r²SCAN predicts that InAlPAs in R3m, No. 160 has a unit cell volume (hexagonal axes, 24 atoms) of 582.1 Å³. HSE06 predicts that Nb6Pd3Au in Amm2, No. 38 has a unit cell volume of 337.4 Å³ and a number of formula units Z of 2. r²SCAN predicts that Ca2LaAgSe4 in Cmmm, No. 65 has a unit cell volume of 425.0 Å³ and a number of formula units Z of 2. PBEsol predicts that Mn2Co4SiGe in P4/mmm, No. 123 has a unit cell volume of 88.12 Å³ and a number of formula units Z of 1. PBEsol predicts that Cd3SeTe2 in Imm2 has a unit cell volume of 381.6 Å³, a number of formula units Z of 2 and a volume per atom of 31.80 Å³. LDA predicts that TiZnGa in P63/mmc has a unit cell volume of 86.11 Å³, a number of formula units Z of 2 and a volume per atom of 14.35 Å³. r²SCAN gives La2MgIrO6 in R-3 a unit cell volume (hexagonal axes, 30 atoms) of 369.9 Å³. PBEsol predicts that ReAlSi in P4/nmm, No. 129 has a unit cell volume of 80.94 Å³ and a number of formula units Z of 2. r²SCAN predicts that LiLuNiPb in F-43m, No. 216 has a unit cell volume of 276.0 Å³, a number of atoms in the cell of 16 and a volume per atom of 17.25 Å³. PBEsol predicts that Hf5CoZn4 in P4/mmm, No. 123 has a unit cell volume (10 atoms) of 168.3 Å³. SevenNet-0 (machine-learned potential) gives Li2TaNbO6 in R-3, No. 148 a unit cell volume (hexagonal axes) of 330.0 Å³ and a number of formula units Z of 3. r²SCAN+rVV10 predicts that Ba3La5Ga12 in P-6m2 has a unit cell volume (20 atoms) of 565.2 Å³. r²SCAN gives Sc3O4 in P2/c a unit cell volume (14 atoms) of 170.0 Å³. MACE-MPA-0 (machine-learned potential) gives CaMg2Hf9N3 in P-3m1, No. 164 a unit cell volume of 272.6 Å³, a number of formula units Z of 1 and a volume per atom of 18.17 Å³. LDA gives ReTe2 in Pa-3 a unit cell volume (12 atoms) of 264.4 Å³. GFN1-xTB (tight binding) predicts that rock-salt GaAs has a unit cell volume (Z = 4) of 157.3 Å³ and a volume per atom of 19.67 Å³. r²SCAN gives NiSnAs in P2_1/c, No. 14 a unit cell volume (Z = 4) of 216.5 Å³ and a volume per atom of 18.04 Å³. PBE predicts that Zr6MnTe2 in P-62m, No. 189 has a unit cell volume of 192.6 Å³, a number of formula units Z of 1 and a volume per atom of 21.40 Å³. r²SCAN gives Li2SrCa2O4 in R-3m, No. 166 a unit cell volume (hexagonal axes) of 342.9 Å³ and a number of formula units Z of 3. r²SCAN predicts that Ba2CaMoO6 in I4/m has a unit cell volume (Z = 2) of 295.2 Å³ and a volume per atom of 14.76 Å³. PBEsol predicts that Ba4Ir3RhSb4F4 in I-42m, No. 121 has a unit cell volume (Z = 2) of 700.9 Å³. MS1 predicts that K2CdCl2Br2 in I4/mmm, No. 139 has a unit cell volume (Z = 2) of 458.5 Å³ and a volume per atom of 32.75 Å³. PET-OMAD-S (machine-learned potential) gives BaAl2Te4 in Cccm, No. 66 a unit cell volume of 959.5 Å³ and a number of formula units Z of 4. r²SCAN gives Pd3Zn4 in I4/mmm, No. 139 a unit cell volume (14 atoms) of 194.9 Å³.